First-principles data

At the r2SCAN+rVV10 and r2SCAN level, CuHgSI [Pna2₁] shows a largest shear thickness coupling k2 of 4.2 %, a largest clamped film e31f of 0.25 C/m² and a largest harvesting figure of 0.52 GPa.